First-principles data

1. double perovskite Sr₂ZnMoO₆ (space group I4/m): HSE06 hybrid DFT complexity factor of the electrons in HSE06 2.4, electron mass in HSE06, in the lightest direction 1.27 mₑ, electron mass in HSE06, in the heaviest direction 2.22 mₑ, least vertical distance from the electrons' band to the next, near its edge, in HSE06 0.52 eV, assured complexity factor of the electrons in HSE06 2.4, assured density-of-states mass of the electrons in HSE06 3.17 mₑ
2. ZnBe₂Te₃ (space group P6₃mc): HSE06 hybrid DFT complexity factor of the electrons in HSE06 13.7, electron mass in HSE06, in the lightest direction 0.37 mₑ, electron mass in HSE06, in the heaviest direction 1.09 mₑ, least vertical distance from the electrons' band to the next, near its edge, in HSE06 0.00 eV, assured complexity factor of the electrons in HSE06 13.7, assured density-of-states mass of the electrons in HSE06 2.69 mₑ